DFT results

C5H2Cl3N (P21/c)
functional: r2SCAN+rVV10
energy above the convex hull: 213 meV/atom
crystal binding energy relative to isolated atoms: 4.80 eV atom⁻¹
crystal density: 1.92 g/cm3

C20H12CuN2O4 (C2/c)
functional: r2SCAN+rVV10
energy above the convex hull: 228 meV/atom
crystal binding energy relative to isolated atoms: 5.48 eV atom⁻¹
crystal density: 1.58 g/cm3

Rb2MgHF3 (Immm)
functional: r2SCAN meta-GGA
energy above the convex hull: 16 meV/atom
crystal binding energy relative to isolated atoms: 3.76 eV atom⁻¹
crystal density: 3.69 g/cm3

RbLiThS3 (Cmcm)
functional: r2SCAN+rVV10
energy above the convex hull: 0.0 meV/atom
crystal binding energy relative to isolated atoms: 4.96 eV atom⁻¹
crystal density: 4.40 g/cm3
formation energy with SOC: -1.950 eV atom⁻¹

NaBiCd2F8 (I4/mmm)
functional: r2SCAN meta-GGA
energy above the convex hull: 4 meV/atom
crystal binding energy relative to isolated atoms: 3.67 eV atom⁻¹
crystal density: 6.23 g/cm3
formation energy with SOC: -2.572 eV atom⁻¹

BaNi(CO3)2 (R-3m)
functional: r2SCAN+U
energy above the convex hull: 41 meV/atom
crystal density: 4.35 g/cm3

zinc iron neptunium oxide Zn2FeNpO6 (P-1)
functional: r2SCAN+U
energy above the convex hull: 104 meV/atom
crystal density: 7.28 g/cm3
formation energy with SOC: -2.231 eV atom⁻¹

lanthanum gold aluminum telluride La2AuAlTe5 (Cmc21)
functional: r2SCAN+rVV10
energy above the convex hull: 59 meV/atom
crystal binding energy relative to isolated atoms: 4.34 eV atom⁻¹
crystal density: 6.88 g/cm3
formation energy with SOC: -1.162 eV atom⁻¹

potassium thallium neptunium chloride KTlNpCl6 (P-31c)
functional: r2SCAN+rVV10
energy above the convex hull: 38 meV/atom
crystal binding energy relative to isolated atoms: 3.81 eV atom⁻¹
crystal density: 3.84 g/cm3
formation energy with SOC: -1.999 eV atom⁻¹

TiP2S8Cl2 (P21/c)
functional: r2SCAN+rVV10
energy above the convex hull: 0.0 meV/atom
crystal binding energy relative to isolated atoms: 3.69 eV atom⁻¹
crystal density: 2.27 g/cm3

rock-salt yttrium nitride (Fm-3m)
functional: r2SCAN meta-GGA
energy above the convex hull: 0.0 meV/atom
crystal binding energy relative to isolated atoms: 6.41 eV atom⁻¹
crystal density: 5.83 g/cm3
experiment: cohesive energy = 1197 kJ/mol (heats of formation), density = 5.89 g/cm³ (X-ray density)

palladium vanadium fluoride PdVF6 (P-1)
functional: r2SCAN+U
energy above the convex hull: 0.0 meV/atom
crystal density: 4.37 g/cm3

Ca4Bi2O9 (P-3c1)
functional: r2SCAN meta-GGA
energy above the convex hull: 7 meV/atom
crystal binding energy relative to isolated atoms: 4.82 eV atom⁻¹
crystal density: 5.53 g/cm3
formation energy with SOC: -2.191 eV atom⁻¹

magnesium cadmium selenide MgCdSe2 (Pc)
functional: r2SCAN+rVV10
energy above the convex hull: 67 meV/atom
crystal binding energy relative to isolated atoms: 3.17 eV atom⁻¹
crystal density: 4.71 g/cm3

KTl2HoCl6 (R-3)
functional: r2SCAN+rVV10
remark: 4f levels left out
energy above the convex hull: 36 meV/atom
crystal density: 4.39 g/cm3
formation energy with SOC: -2.009 eV atom⁻¹

beryllium iron bromide BeFe2Br8 (P1)
functional: r2SCAN+U+rVV10
energy above the convex hull: 60 meV/atom
crystal density: 3.85 g/cm3